Simulation summary

Fe4PdPt in F-43m; r²SCAN; net magnetic moment: 11.99 μB/formula unit
GaRhReV in F-43m; r²SCAN; net moment per formula unit: 0.00 μB
HfTi2CrN4 in Pmmm; GGA-PBEsol (remark: another spin order may be lower); net magnetisation: 1.77 μB per formula unit
Pd9Fe2Hf in P-3m1; optB88-vdW (remark: not the ground state); net magnetic moment: 8.28 μB per formula unit